Computed values

Calculations on B2 MnRh with HSE06 yield a unit cell volume (Z = 1) of 29.36 Å³.
With optB88-vdW, we obtain for Li2MgHgN2 (R3m) a unit cell volume (hexagonal axes, 18 atoms) of 218.7 Å³ and a volume per atom of 12.15 Å³.
With r²SCAN, we obtain for Sc4HfN5 (I4/mmm) a unit cell volume of 227.8 Å³ and a number of atoms in the cell of 20.
With r2SCAN+D3(BJ), we obtain for NbS₅Te₃W₃ (P3m1) a unit cell volume (Z = 1) of 249.4 Å³ and a volume per atom of 20.79 Å³.
With PET-OMat-S (machine-learned potential), we obtain for InNi₆V (P4/mmm) a unit cell volume (Z = 1) of 96.30 Å³.
With rVV10, we obtain for InSiTe2S (C2) a unit cell volume of 583.5 Å³ and a number of atoms in the cell of 20.
Calculations on AgCrS₄W (P2/m) with PBE yield a unit cell volume (7 atoms) of 143.4 Å³.
Calculations on In4AlAsSb4 (R-3m) with PET-OMAD-S (machine-learned potential) yield a unit cell volume (hexagonal axes) of 766.4 Å³ and a number of formula units Z of 3.